BaAgVTe3 [P21/m]; r²SCAN+rVV10; saturation magnetisation μ_0M_s 0.13 T; spin polarization at EF 88 %